{"formula": "Cu2Al2Se3S", "sg": "C2, No. 5", "case": "Mg dopant on a Cu site, under the most favorable growth conditions for the defect", "xc": "r²SCAN with HSE06 band edges", "defect formation energy with EF halfway between the VBM and CBM [eV]": 0.79}
{"formula": "MnFeAs2", "sg": "C2/m, No. 12", "xc": "r2SCAN", "density ρ [g/cc]": 6.69, "energy above the convex hull of competing phases [meV atom⁻¹]": 46, "cohesion energy [eV per atom]": 3.64, "Fermi-level density of states [per eV per atom]": 0.62}
{"formula": "AgScSnSe4", "sg": "Imma, No. 74", "xc": "r²SCAN+rVV10", "Fermi-level DOS projected onto Ag 4d orbitals (per eV per Ag atom)": 0.019, "Fermi-level DOS projected onto Sc 3d orbitals (per eV per Sc atom)": 0.003, "Fermi-level DOS projected onto Sn 5s orbitals (per eV per Sn atom)": 0.002, "Fermi-level DOS projected onto Sn 5p orbitals (per eV per Sn atom)": 0.001, "Fermi-level DOS projected onto Se 4p orbitals (per eV per Se atom)": 0.026}
{"formula": "C32H28Br2CuN4", "sg": "P-1", "xc": "HSE06", "theoretical minimum direct energy gap [eV]": 2.82}